## BaAg2Te2 (space group Pnma)
r2SCAN+rVV10 results
unit cell volume (20 atoms): 593.6 Å³
volume per atom: 29.68 Å³

## B2 MgAu
LDA results
unit-cell volume (Z = 1): 33.54 Å³
volume per atom: 16.77 Å³

## calcite-type GaBO3
PBE results
unit cell volume (hexagonal axes): 267.3 Å³
number of atoms in the cell: 30

## monoclinic LuCd4O(BO3)3 (space group Cm)
r2SCAN+rVV10 results
unit cell volume (36 atoms): 417.6 Å³

## triclinic GeNbOI2Cl2F (space group P1)
r2SCAN+D4 results
unit-cell volume (8 atoms): 217.0 Å³

## rhombohedral Y2U2S3 (space group R-3m)
r2SCAN results
volume of the conventional unit cell (hexagonal axes, Z = 3): 422.1 Å³

## TiTaB4 (space group P6/mmm)
r2SCAN results
unit-cell volume (6 atoms): 52.80 Å³

## trigonal Ta3Zr2CN4 (space group P3m1)
SevenNet-l3i5 (machine-learned potential) results
unit-cell volume: 116.5 Å³
number of atoms in the cell: 10

## rhombohedral MgIn2GeO6 (space group R-3)
HSE06 results
conventional cell volume (hexagonal axes): 327.8 Å³
number of atoms in the cell: 30

## cubic SrSn3Se4 (space group Pm-3m)
r2SCAN+rVV10 results
volume of the conventional unit cell (8 atoms): 223.0 Å³
volume per atom: 27.88 Å³

## Ni3Au2AgPb2 (space group Amm2)
PET-OMat-S (machine-learned potential) results
conventional cell volume (16 atoms): 300.8 Å³

## tetragonal FeCo5Ga4 (space group P4/mmm)
r2SCAN results
unit cell volume (10 atoms): 116.4 Å³

## infinite-layer CaCuO2
PET-OMat-S (machine-learned potential) results
unit cell volume: 48.04 Å³
number of atoms in the cell: 4

## monoclinic Sr6Bi3Sb (space group P2_1/c)
r2SCAN+rVV10 results
unit-cell volume (20 atoms): 850.4 Å³
volume per atom: 42.52 Å³

## monoclinic CaYCuBr6 (space group C2)
r2SCAN+rVV10 results
cell volume: 552.6 Å³
number of atoms in the cell: 18

## monoclinic Zn2HgSe2Te (space group Cm)
HSE06 results
volume of the conventional unit cell (Z = 2): 323.2 Å³
volume per atom: 26.94 Å³

## KAlH4 (space group I41/a)
r2SCAN+rVV10 results
cell volume V (Z = 4): 350.2 Å³
volume per atom: 14.59 Å³

## UOTe (space group P4/nmm)
PBE results
volume of the unit cell (Z = 2): 133.8 Å³

## trigonal CsIrSe2 (space group P-3m1)
PBEsol results
volume of the conventional unit cell (4 atoms): 100.3 Å³
volume per atom: 25.09 Å³

## orthorhombic Zr3O2 (space group Pmn2_1)
r2SCAN results
unit cell volume: 145.0 Å³
number of atoms in the cell: 10

## rhombohedral Ru2B3 (space group R-3m)
r2SCAN results
unit cell volume (hexagonal axes, 15 atoms): 140.4 Å³

## Zn6S5Te (space group R3)
r2SCAN results
volume of the conventional unit cell (hexagonal axes, 36 atoms): 752.6 Å³

## tetragonal Hf2MnPt9 (space group I4/mmm)
PET-OMat-S (machine-learned potential) results
remark: not the ground state
unit cell volume (Z = 4): 765.2 Å³
volume per atom: 15.94 Å³

## tetragonal V2MnIr9 (space group P4/mmm)
HSE06 results
remark: not the ground state
unit cell volume (12 atoms): 165.2 Å³

## trigonal ZrNbCGa (space group P-3m1)
r2SCAN+D3(BJ)-ATM results
cell volume (Z = 2): 124.4 Å³
volume per atom: 15.55 Å³

## Sc3GaN4 (space group Pm)
PBE results
unit cell volume: 104.7 Å³
number of formula units Z: 1
volume per atom: 13.09 Å³

## monoclinic RbTlAsS3 (space group C2/m)
r2SCAN+rVV10 results
cell volume V: 708.0 Å³
number of formula units Z: 4
volume per atom: 29.50 Å³

## carobbiite (KF)
MS2 results
conventional cell volume: 151.5 Å³
number of atoms in the cell: 8

## cubic Cd2Al3S6 (space group I-43m)
r2SCAN+rVV10 results
cell volume V: 1066 Å³
number of atoms in the cell: 44

## monoclinic RbLiZnCl4 (space group P2_1/m)
r2SCAN+rVV10 results
unit-cell volume (14 atoms): 344.8 Å³

## 1T-SnSe2 (space group P-3m1)
PBE+D3(BJ) results
cell volume V (3 atoms): 76.79 Å³

## CoNiSi (space group P3m1)
PBEsol results
volume of the unit cell (6 atoms): 62.59 Å³